Calculated properties

Ni5AuCu2In4 (P3m1)
functional: PBEsol
density of states within about 0.4 eV of the Fermi energy: 0.516 states/eV per atom

C<sub>12</sub>H<sub>12</sub>CdI<sub>2</sub>N<sub>2</sub> (C2/c)
functional: r2SCAN+rVV10
cell volume per atom: 12 A^3/atom